Within r2SCAN+U, Cu₅MnF₁₂ (space group C2/m, no. 12) is found to have a V/N of 11.6 Å^3/atom.